First-principles data

CBrN (Pmmn, #59); rVV10; unit cell volume (Z = 2): 127.0 Å³
PtCu6 (I4/mmm, #139); r²SCAN; conventional cell volume: 168.9 Å³; number of formula units Z: 2; volume per atom: 12.06 Å³
Ta2NbIr (Fm-3m, #225); mBEEF; unit cell volume: 258.4 Å³; number of atoms in the cell: 16
SrCdGeS4 (Ama2, #40); r²SCAN; unit cell volume: 695.0 Å³; number of atoms in the cell: 28
Nb2MoRu (Fm-3m, #225); SOGGA11; cell volume V: 256.7 Å³; number of formula units Z: 4; volume per atom: 16.04 Å³
BaSrHf2O6 (I-42m); GGA-PBEsol; cell volume: 280.7 Å³; number of formula units Z: 2
BaSr4V5O15 (P4/mmm, #123); PBE+U; conventional cell volume (25 atoms): 303.0 Å³; volume per atom: 12.12 Å³
RbMo3Te3 (P63/m); r²SCAN; cell volume (Z = 2): 401.5 Å³
Sr3VPO8 (R3m); r²SCAN; unit-cell volume (hexagonal axes): 526.1 Å³; number of atoms in the cell: 39; volume per atom: 13.49 Å³
Mn2Ni4InSn (P4/mmm, #123); r²SCAN; volume of the conventional unit cell (Z = 1): 109.0 Å³; volume per atom: 13.62 Å³
V9Mn4Ru11 (Cmmm, #65); r²SCAN; conventional cell volume (Z = 2): 650.4 Å³
TiAl3-type NbGa3; r²SCAN; unit-cell volume (8 atoms): 125.4 Å³
rock-salt LaSe; revTPSS; volume of the unit cell: 224.0 Å³; number of formula units Z: 4; volume per atom: 28.00 Å³
GeSb4S7 (P-3m1, #164); DFT-LDA; unit cell volume: 263.8 Å³; number of formula units Z: 1
WN2 (P6_3/mmc, #194); revPBE; unit-cell volume (Z = 2): 58.52 Å³
LaSF (R-3m, #166); PET-MAD-S 1.6 (machine-learned potential); volume of the unit cell (hexagonal axes): 420.3 Å³; number of atoms in the cell: 18